DFT results

At the r2SCAN level, HoVO4 (I41/a) shows an elastic constant (C16) of 29.4 GPa.
According to r2SCAN+rVV10, Ir3S8 (R-3) has a bulk modulus of 128 GPa.